Crystal & Space group & Functional & Remark & Result \\
\hline
Ge₂BiSb₃Te₈ & Pm, no. 6 & PBEsol & - & unit cell volume (Z = 1) 412.4 Å³ \\
CuCoF₃ & P2₁/m, no. 11 & r2SCAN+U & - & cell volume V 123.3 Å³; number of atoms in the cell 10 \\
Na8Ca2Zr26N39 & P1 & r2SCAN & - & volume of the conventional unit cell 1013 Å³; number of atoms in the cell 75 \\
HfVN₂ & P-6m2, no. 187 & PBEsol & - & unit cell volume (Z = 1) 39.89 Å³ \\
calcium molybdate (CaMoO₄) & Cmcm, no. 63 & PBEsol & - & unit cell volume (Z = 4) 347.0 Å³ \\
Ba2ZrFeO6 & Fm-3m & PBE & doubtful & unit-cell volume 530.4 Å³; number of atoms in the cell 40 \\
V₂FeP₃ & R-3c, no. 167 & r2SCAN & - & cell volume V (hexagonal axes) 492.8 Å³; number of formula units Z 6 \\
L12 FePd3 & Pm-3m & r2SCAN0 & - & conventional cell volume 57.24 Å³; number of formula units Z 1; volume per atom 14.31 Å³ \\
Al2CS & I-42d & HSEsol & - & unit cell volume 239.2 Å³; number of atoms in the cell 16; volume per atom 14.95 Å³ \\
TiMo₇ & R-3m, no. 166 & r2SCAN & - & unit cell volume (hexagonal axes) 749.3 Å³; number of atoms in the cell 48 \\
GaSiTe₃ & P-31m, no. 162 & r2SCAN+rVV10 & - & cell volume V 292.1 Å³; number of formula units Z 2 \\
Sn₃SiO₈ & Pmmm, no. 47 & MACE-MPA-0+D3(BJ) (machine-learned potential) & - & cell volume V 135.3 Å³; number of formula units Z 1 \\
Au₂AgIn₂Sn & P-4m2, no. 115 & rMS-RPBEl & - & cell volume V (6 atoms) 138.6 Å³ \\
FeB-type TiSi & Pnma & PBE & - & volume of the conventional unit cell 119.8 Å³; number of formula units Z 4 \\
Ti₂Nb₂W₂Zn & I4mm, no. 107 & LDA & - & unit cell volume 218.0 Å³; number of atoms in the cell 14; volume per atom 15.57 Å³ \\
PtPb₂ & I4/mcm, no. 140 & LDA & - & conventional cell volume 271.9 Å³; number of formula units Z 4; volume per atom 22.66 Å³ \\